With r2SCAN+rVV10, we obtain for α-BaCu2S2 (001) on trigonal CaMg2Sb2 (0001) a separation work of 1.32 J/m² and a shortest film–substrate distance of 2.47 Å.
With r2SCAN, we obtain for Sc4TiVPd6 (C2/m) (remark: doubtful) an enthalpy of formation of -0.73 eV per atom.
Calculations on InAl4P4Sb (R3m) (+3% (0001) biaxial strain, out-of-plane dimension fixed) with SCAN yield a calculated energy gap of 0.84 eV.
With r2SCAN and r2SCAN+rVV10, we obtain for LaRhTe (F-43m) (remark: signs depend on the cell's orientation) a lattice contribution to the linear electro-optic coefficient r41 of -3.49 pm/V.